FeWCl5 (space group C2/c) was studied in r²SCAN+U+rVV10, where its in-plane hole mass equals 3.8 m0, its hole DOS effective mass equals 3.7 m0, its VB effective density of states at 300 K equals 1.8e+20 per cm³, its ΔE to next VB (same spin) equals 0.00 eV and its magnitude of the VBM offset between spin channels equals 0.09 eV.

PuCuCl6 (space group C2/m) was studied in r²SCAN+rVV10, where its in-plane hole mass equals 1.4 m0, its hole DOS effective mass equals 5.9 m0, its VB effective density of states at 300 K equals 3.6e+20 per cm³, its ΔE to next VB (same spin) equals 0.34 eV and its magnitude of the VBM offset between spin channels equals 0.34 eV.